First-principles data

crystal & space group & theory & remark & unit cell volume [Å³] & number of atoms in the cell \\
\hline
TaNb$_2$TiCo$_8$ & P3m1 & DFT-r2SCAN & doubtful & 153.8 & 12 \\